Computed values

r2SCAN predicts that La3Pd7Cu2 (space group R-3m) has a cell volume (hexagonal axes, 36 atoms) of 670.3 Å³ and a volume per atom of 18.62 Å³.
r2SCAN+U gives rhombohedral SrNi2(AsO4)2 (space group #148) a cell volume V (hexagonal axes, Z = 3) of 471.1 Å³ and a volume per atom of 12.08 Å³.
PET-OMAD-S+D3(BJ) (machine-learned potential) gives tetragonal YGaP2 (yttrium gallium phosphide) (space group #115) a unit cell volume of 97.34 Å³, a number of formula units Z of 1 and a volume per atom of 24.33 Å³.
PBE+D3(BJ) predicts that triclinic Zr3Se2S4 (space group #2) has a cell volume (Z = 1) of 203.7 Å³.